Calculated properties

- Li2CuAs (P63/mmc), (0001) surface, ending in Li over CuAs: r2SCAN vacuum work function 1.78 eV
- FrRbSb3 (Fmmm): r²SCAN+rVV10 distance between nearest antimony atoms 2.78 Å, nearest-neighbour bond length d(Rb–Sb) 3.83 Å, nearest-neighbour bond length d(Fr–Sb) 4.00 Å
- PdAuAl2 (P-3m1), on the lattice of PdAuIn2: TM density of electronic states g(E) within roughly 0.2 eV on either side of the Fermi level 0.466 states/eV per atom, Fermi velocity averaged over the Fermi surface 8.210 10⁵ m/s
- ZrNbB4 (P6/mmm): r2SCAN modulus of the niobium nuclear quadrupole coupling e²Qq/h 19.2 MHz, maximum niobium nuclear quadrupole resonance (NQR) frequency 3.20 MHz, principal component of the electric field gradient at the boron site 0.05 ×10²¹ V/m², (V_xx − V_yy)/V_zz at the B site 0.00, modulus of the boron nuclear quadrupole coupling e²Qq/h 0.049 MHz, maximum boron nuclear quadrupole resonance (NQR) frequency 0.024 MHz
- monolayer WSi2N4 contacted by Ti(11-20): r²SCAN+rVV10 with HSE06 band edges (remark: this method failed a lab check: a barrier's change between two contacts, against spectra) Schottky barrier to the conduction band 0.115 eV, Schottky barrier to the valence band 2.58 eV
- FePd8Au3 (P-1): r2SCAN principal component of the electric field gradient at the iron site 1.02 ×10²¹ V/m², (V_xx − V_yy)/V_zz at the Fe site 0.48
- film of TiN(100) on Ba4As2O(001): r²SCAN+rVV10 with HSE06 band edges (remark: this method failed a lab check: a barrier's change between two metals on one substrate) Schottky barrier to the conduction band -0.188 eV, Schottky barrier to the valence band 1.32 eV
- Y3Fe3Bi (P6_3/m): r2SCAN resistivity–mean free path product along the worst axis 40.2 ×10⁻¹⁶ Ω m², current spin polarisation P 15 %
- C4Cl3CoO4Ge (R3): HSE06+D3 calculated E_gap 4.67 eV
- Ni2Si on Si(110), with Ir segregated at the interface: r2SCAN interfacial energy 0.66 J/m²
- Cu7Au (P-6m2): EAM (force field) lowest zone-centre optic mode frequency (negative when imaginary) 62.09 cm^-1
- Hf4CuInC2 (P-6m2): r2SCAN electronic density of states N(E_F) with SO coupling 0.54 per eV per atom
- Ho4SnSe3 (I4/mmm): r²SCAN+rVV10 calculated density 8.58 g/cc, energy above the convex hull of competing phases 5 meV atom⁻¹, D(E_F) 0.31 per eV per atom
- chervetite (lead pyrovanadate): r2SCAN Pugh's ratio B/G 2.35, longitudinal speed of sound 3.43 km/s, S-wave velocity V_S 1.79 km/s, average acoustic velocity 2.00 km/s, Debye temperature (Θ_D) 241 K, theoretical minimum κ_L 0.64 W/mK
- Mn7AuN2 (P4/mmm): r2SCAN logarithmic volume derivative of the magnetic moment 0.56, bulk modulus of elasticity 141 GPa
- pyrite-type silicon dioxide: r2SCAN shear modulus μ 243 GPa, elastic modulus (E) 592 GPa [experimental value: SiO2 (amorphous): Young's modulus = 73 GPa (bulk); SiO2 (amorphous, fused quartz): shear modulus = 31 GPa (293 K)]
- FeNi5Pt2 (I4/mmm): r2SCAN net magnetization 0.92 μB per atom
- CsRb2NpBr6 (P2_1/c): r²SCAN+U hull distance 28 meV atom⁻¹, calculated density 3.97 g/cc
- MgTaRhIr (F-43m): r2SCAN mean Bader charge on magnesium atoms 1.61 e, mean Bader charge on tantalum atoms 1.50 e, mean Bader charge on rhodium atoms -1.18 e, mean Bader charge on iridium atoms -1.93 e
- CaLaCuSi3 (Fmmm): r2SCAN principal component of the electric field gradient at the calcium site -0.95 ×10²¹ V/m², (V_xx − V_yy)/V_zz at the Ca site 0.20, modulus of the calcium nuclear quadrupole coupling e²Qq/h 0.937 MHz, maximum calcium nuclear quadrupole resonance (NQR) frequency 0.200 MHz, principal component of the electric field gradient at the lanthanum site 1.86 ×10²¹ V/m², (V_xx − V_yy)/V_zz at the La site 0.73
- Mg6NiPd5 (Cmmm): r2SCAN (remark: metallic, and in good metals electrons carry most of the heat) Pugh's ratio B/G 2.86, longitudinal speed of sound 4.77 km/s, S-wave velocity V_S 2.33 km/s, average acoustic velocity 2.62 km/s, Debye temperature (Θ_D) 314 K, theoretical minimum κ_L 0.85 W/mK
- Ba2Pd2Ag (C2/c): r2SCAN perceptual lightness L* 71, CIE a* 2, color parameter b* 2, C*_ab 2
- MgAlGaSe4 (P2), 2 + 2 superlattice: PET-OMAD-S (machine-learned potential) ΔH_f -0.84 eV atom⁻¹
- NiRhTaO6 (P4_2nm): r²SCAN+U B_0 204 GPa
- Ag2HfF6 (P-62m), n-type carriers: r²SCAN with spin–orbit coupling Seebeck coefficient S at T = 900 K and doping concentration 1e+18 cm⁻³ -561 uV/K, Seebeck coefficient S at T = 900 K and doping concentration 1e+19 cm⁻³ -364 uV/K, Seebeck coefficient S at T = 900 K and doping concentration 1e+20 cm⁻³ -178 uV/K
- BaCa2CoF8 (P2/m): r²SCAN+U Néel point 1.5 K, mean-field transition temperature T_MF 4.4 K, θ_CW -4.4 K
- MnCr2TiO6 (R3): HSE06 largest magnitude of the magnetisation integrated over one Mn-centred atomic sphere 4.09 μ_B, largest magnitude of the magnetisation integrated over one Cr-centred atomic sphere 2.48 μ_B
- TiN(100) on a PtP2(100) substrate: r²SCAN+rVV10 shortest interatomic distance across the interface 2.55 Å, interface dipole -3.11 eV
- IrRhNi2Al4 (P4/mmm), Fe-for-Ni substitution (Fe_Ni), 1 in 8: PET-OMat-S (machine-learned potential) substitutional energy 0.44 eV
- CdGa2SnAs4 (I-42m): r²SCAN+rVV10 hull distance 24 meV atom⁻¹, atomisation energy per atom 3.17 eV atom⁻¹, calculated density 5.54 g/cc, heat of formation with spin-orbit effects included -0.286 eV atom⁻¹
- Ba2NiPt4Ge3 (P-4m2): HSE06 calculated E_gap 0.00 eV
- Ag4CuSn3Se8 (C2/m), 119Sn Mössbauer effect: r2SCAN ⟨δ⟩ relative to CaSnO3 or SnO2 2.54 mm/s